Calculated properties

At the r²SCAN+rVV10 level, PdBa₂Se [Cmcm, no. 63] shows a unit cell volume of 536.5 Å³ and a number of formula units Z of 4.

According to r²SCAN+rVV10, FeCsSe₂ [C2/c, no. 15] has a volume of the conventional unit cell of 508.5 Å³, a number of atoms in the cell of 16 and a volume per atom of 31.78 Å³.

According to MACE-MPA-0 (machine-learned potential), CdMg₂Ge₄O₇ [R3m, no. 160] has a unit cell volume (hexagonal axes) of 693.7 Å³ and a number of atoms in the cell of 42.

According to PBEsol+D3(BJ), Hg4STe3 [P-43m] has a conventional cell volume (8 atoms) of 251.0 Å³ and a volume per atom of 31.37 Å³.

At the DFT-PBEsol level, SnAlPd₂ [P2₁/c, no. 14] shows a unit cell volume of 273.0 Å³ and a number of atoms in the cell of 16.

According to DFT (r2SCAN), Sr4Mg3Ag2 [C2/m] has a cell volume V of 605.2 Å³ and a number of formula units Z of 2.

At the rev-vdW-DF2 level, SbAsSe₄ [P1̄, no. 2] shows a volume of the conventional unit cell of 321.5 Å³ and a number of atoms in the cell of 12.

At the DFT-PBEsol level, SnZnS₂ [C2/m, no. 12] shows a conventional cell volume (16 atoms) of 317.2 Å³ and a volume per atom of 19.82 Å³.

According to DFT-PBEsol, PtSbSe [P3m1, no. 156] has a volume of the unit cell of 63.98 Å³, a number of atoms in the cell of 3 and a volume per atom of 21.33 Å³.

According to DFT (r2SCAN), In₂AuNi₂Pd [Cmmm, no. 65] has a unit cell volume of 213.0 Å³ and a number of formula units Z of 2.

At the DFT (r2SCAN) level, Rh₃Si₂ [C2/m, no. 12] shows a unit cell volume of 137.8 Å³ and a number of formula units Z of 2.

According to SG4, CuAuLa₂ [Pm, no. 6] has a volume of the unit cell (4 atoms) of 101.4 Å³.